r2SCAN predicts that Hf5Sn3H8 (No. 164) has a net magnetic moment of 0.00 μB/formula unit.